First-principles data

Calculations on Bi2O6PbTi in R3 with PET-OMat-S (machine-learned potential) yield a conventional cell volume (hexagonal axes) of 468.0 Å³, a number of formula units Z of 3 and a volume per atom of 15.60 Å³. With r2SCAN meta-GGA, we obtain for AlHf2O3 in P-1 a conventional cell volume (Z = 12) of 956.9 Å³ and a volume per atom of 13.29 Å³. Calculations on Nb in Im-3m with PET-MAD-S 1.6 (machine-learned potential) yield a conventional cell volume (2 atoms) of 36.45 Å³. Calculations on Br2I2PbRb2 in I4/mmm with HSE06 hybrid DFT yield a conventional cell volume of 654.8 Å³ and a number of atoms in the cell of 14.